DFT (r2SCAN) run on orthorhombic AlTeI [#61] (remark: with a line 87% as strong at 275 cm⁻¹) finished: position of the strongest infrared absorption line = 288 cm⁻¹